First-principles data

## monoclinic Ga₂La₃Ge₂ (C2/m)
DFT-r2SCAN results
mean imaginary part of the interband dielectric function from 800 to 2500 nm: 23

## Ag4TeSe5 (I4/m)
MACE-MPA-0 (machine-learned potential) results
cell volume per atom: 22.5 Å³/atom

## rhombohedral IrSc₆O₁₂ (R3̄)
DFT-r2SCAN results
linear pressure coefficient of Eg: -1.4 meV/GPa
calculated dE_g/d ln V: 0.25 eV
calculated volume deformation potential of the minimum direct band gap: 0.21 eV
logarithmic volume derivative of the magnetic moment: 0.09
bulk modulus (K): 178 GPa

## LiMnVO4 (Cmcm)
r2SCAN+U results
average frequency weighted by the Li partial VDOS: 362 cm^-1
average frequency weighted by the Mn partial VDOS: 184 cm^-1
average frequency weighted by the V partial VDOS: 415 cm^-1
average frequency weighted by the O partial VDOS: 427 cm^-1

## tetragonal In₄Ag₃PtBa₂ (P4̄m2)
DFT-r2SCAN results
ħω_p: 4.42 eV
vF,rms: 5.93 ×10⁵ m/s
electrical resistivity times electron MFP: 16.0 ×10⁻¹⁶ Ω m²
plasma frequency along the direction where it is lowest: 3.36 eV
largest principal plasma frequency: 4.87 eV
product of bulk resistivity and mean free path (ρ0λ) along the optimal axis: 13.2 ×10⁻¹⁶ Ω m²

## (001) orthorhombic TiBaO₃ surface (C222₁), outermost layer BaO₂ (out of BaO₃), subsurface Ti and, on the other side, outermost layer O (out of BaO₃), subsurface Ti
DFT-r2SCAN results
mean specific surface energy: 1.28 J/m^2
mean tensile surface stress averaged over in-plane directions: -0.9 N/m

## monoclinic As₂Se₂S (C2/m)
AMSET without the carriers' screening of phonons (r2SCAN's bands fitted to HSE06's, with spin-orbit coupling) results
relative contribution of polar optical phonons to hole scattering in the pure crystal at 600 K: 92 %
p-type power factor anisotropy at 600 K (AMSET, best-axis peak over worst-axis value at the same doping): 4.1
doping-optimised p-type AMSET power factor along the most favourable axis at 600 K: 16.3 μW/(cm K²)
hole conductivity σp from AMSET (10¹⁹ holes/cm³, 600 K): 15 S/cm
AMSET carrier mobility at a p-type doping level of 10¹⁹ cm⁻³ and T = 600 K: 9 cm2/V·s

## trigonal SnCa₂I₆ (P3̄1m), tin-119 Mössbauer spectra
r2SCAN+rVV10 results
Sn isomer shift relative to CaSnO₃ or SnO₂: 4.06 mm/s
Sn quadrupole splitting: -0.03 mm/s
principal component of the electric field gradient at the tin site: 0.33 ×10²¹ V/m²
ηQ(Sn): 0.00

## double perovskite La2CuIrO6 (P-1)
DFT-r2SCAN results
modulus of elasticity in shear: 32.2 GPa
E-modulus: 90.1 GPa
negative ratio of transverse to axial strain: 0.40
mass per unit volume: 8.32 g/cc
bulk modulus (K): 142 GPa
universal elastic anisotropy (AU): 3.2

## monoclinic MgSrP₃O₂N₅ (P2₁/c), point defect Pm_Sr
DFT-HSE06 results
remark: 4f levels left out
charge-state transition level (+/0) referenced to the VBM: 4.30 eV
charge-state transition level (+/0) under the CBM: 1.31 eV
charge-state transition level (2-/3-) referenced to the VBM: 5.50 eV
charge-state transition level (2-/3-) under the CBM: 0.12 eV

## FeNi (001) [P4/mmm]/SrSnO₃ (010) [Pnma] junction
r2SCAN+rVV10 results
shortest distance across the interface: 1.90 Å
interfacial dipole: 0.851 eV

## BaAu2SiTe4 (I222)
r2SCAN+rVV10 results
average on-site IFC (Ba): 42 N/m
average on-site IFC (Au): 82 N/m
average on-site IFC (Si): 181 N/m
average on-site IFC (Te): 110 N/m

## cubic NpCeRb₂S₆ (Fm3̄m)
r2SCAN+rVV10 shifted to the HSE06 gap results
n(0): 3.36
optical dielectric constant: 11.3
refractive index at 589 nm: 2.24
direct-transition absorption onset at α = 1 × 10⁴ cm⁻¹: 0.82 eV
calculated offset of the absorption onset above the band gap: 0.02 eV
direct-transition absorption onset at α = 10 × 10⁴ cm⁻¹: 0.91 eV

## orthorhombic Co₆Fe₅Ge (Immm)
r2SCAN+SOC results
spin part of the magnetisation: 2.15 T

## monoclinic Ag₂Ba₅N₂ (C2/m)
r2SCAN+rVV10 results
ε1 at 633 nm: 1.9
imaginary permittivity ε″ at 633 nm: 9.7

## triclinic InAlTeS₅ (P1)
DFT-PBEsol results
remark: without LO-TO splitting
maximum zone-center phonon frequency (no LO-TO splitting): 452 cm^-1